First-principles data

We ran r2SCAN with spin–orbit coupling on Na3VOS3 in Pnma and found that its SOC-induced valence-band spin splitting is 0.00 meV, its spin-splitting parameter α of the valence band is 0.00 eV Å, its conduction-band spin splitting is 0.00 meV and its SOC-induced spin-splitting parameter α (conduction band) is 0.00 eV Å.